compound & symmetry & theory & unit cell volume (10 atoms) [Å³] \\
\hline
LaAg₂Pb₂ intermetallic & I4/mmm & GGA-PBEsol & 255.7 \\